Simulation summary

PBE0 predicts that the Li-N pair (Li(Ga)–N(O)) in monoclinic Ga2O3 (remark: Li_Ga–N_O(+5) has rearranged away from the named sites; the host may rearrange around Li_Ga–N_O(+5); Li_Ga–N_O(+5) may not be converged) has a binding energy for (Li(Ga)–N(O))⁺⁵ from Li(Ga)⁺¹ + N(O)⁺⁴ (> 0 is attractive) of 3.84 eV.
r²SCAN predicts that Sr3VO6 [#36] has a heat of formation of -2.87 eV/atom.
r2SCAN+rVV10 predicts that LaAtBr2 [#11] has an electric field gradient V_zz at La of 3.33 ×10²¹ V/m², a quadrupole asymmetry parameter for lanthanum of 0.98, an absolute value of the nuclear quadrupole coupling constant of lanthanum of 16.6 MHz, a highest nuclear quadrupole resonance frequency of lanthanum of 3.18 MHz, an electric field gradient V_zz at At of -19.1 ×10²¹ V/m² and a quadrupole asymmetry parameter for astatine of 0.94.
HSE predicts that Ni3OF5 [#31] has a size of the largest magnetic moment inside any nickel atomic sphere of 1.80 μB and a size of the largest magnetic moment inside any oxygen atomic sphere of 0.81 μB.
r2SCAN+U gives SrCo(SeO4)2 [#148] (evaluated at temperature T = 300 K) a lattice heat conductivity of 1.4 W/m-K, a lattice thermal conductivity κ_pure of isotopically pure material of 1.4 W/m-K, a κ_ph with boundary scattering for 100 nm grains of 1.3 W/m-K, a lattice component of thermal diffusivity of 0.58 mm²/s, a constant-volume heat capacity of 2.41 MJ/(m³ K) and a heat-capacity-weighted anharmonic phonon linewidth as a percentage of frequency of 4.6.
HSE03 gives FeCoPd6 [#123] (-2.25% biaxial strain parallel to (001)) a density of electronic states g(E) within roughly 0.2 eV on either side of the Fermi level of 0.517 states/eV per atom, a spin polarization ratio near the Fermi energy of -54.19 % and a largest local magnetic moment (spin contribution) of 3.752 μB.
EAM (force field) predicts that CoPd3Ni4 [#123] has a frequency of the lowest Γ-point optical mode (negative values denote imaginary frequencies) of 63.17 1/cm.
r²SCAN predicts that Ba2MgPt2 [#72] has a barium 5p occupation number per atom of 6.0, a Ba 5p-band center vs. E_F (occupied states) of -13.71 eV, a platinum 5d occupation number per atom of 9.6 and a Pt 5d-band center vs. E_F (occupied states) of -2.68 eV.